DFT results

We ran r2SCAN+rVV10 on rhombohedral SnSb2Te4 (space group #166) (under biaxial strain of +2.4% in the (0001) plane) and found that its lowest zone-center optical phonon frequency (negative if imaginary) is 20.19 cm^-1.